BaMnC$_2$O$_6$ [R-3]
functional: r2SCAN+U
avg. Bader charge (Ba): 1.70 e
avg. Bader charge (Mn): 1.64 e
avg. Bader charge (C): 2.36 e
avg. Bader charge (O): -1.34 e

Cu$_2$BiLiO$_4$ [P4/nmm]
functional: r2SCAN+U
avg. Bader charge (Li): 0.89 e
avg. Bader charge (Bi): 1.71 e
avg. Bader charge (Cu): 1.10 e
avg. Bader charge (O): -1.20 e

CoDyC$_2$ [Amm2]
functional: r²SCAN
avg. Bader charge (Dy): 1.79 e
avg. Bader charge (Co): 0.13 e
avg. Bader charge (C): -0.96 e

V$_2$AgBr$_6$ [P-31m]
functional: r2SCAN+U+rVV10
avg. Bader charge (Ag): 0.58 e
avg. Bader charge (V): 1.50 e
avg. Bader charge (Br): -0.60 e

Al$_5$ZnPd$_6$ [Immm]
functional: r²SCAN
avg. Bader charge (Pd): -1.60 e
avg. Bader charge (Zn): 0.44 e
avg. Bader charge (Al): 1.83 e

InLa$_3$S$_6$ [P2$_1$2$_1$2]
functional: r²SCAN
avg. Bader charge (La): 1.93 e
avg. Bader charge (In): 1.41 e
avg. Bader charge (S): -1.20 e

Al$_2$Ra$_3$Ge$_2$ [Immm]
functional: r²SCAN
avg. Bader charge (Ra): 1.16 e
avg. Bader charge (Al): 0.31 e
avg. Bader charge (Ge): -2.05 e

Rh$_3$Ti [P6$_3$/mmc]
functional: r²SCAN
avg. Bader charge (Ti): 1.56 e
avg. Bader charge (Rh): -0.52 e

NaP4N7 [C2/c]
functional: r²SCAN
avg. Bader charge (Na): 0.89 e
avg. Bader charge (P): 3.65 e
avg. Bader charge (N): -2.22 e

Ti2AgN [Pmmn]
functional: r²SCAN
avg. Bader charge (Ti): 1.37 e
avg. Bader charge (Ag): -0.78 e
avg. Bader charge (N): -1.95 e

Zn$_3$Au$_4$ [R-3]
functional: r²SCAN
avg. Bader charge (Au): -0.49 e
avg. Bader charge (Zn): 0.65 e

FeYPoO$_6$ [P-31c]
functional: r2SCAN+U
avg. Bader charge (Y): 2.35 e
avg. Bader charge (Fe): 1.94 e
avg. Bader charge (Po): 3.02 e
avg. Bader charge (O): -1.22 e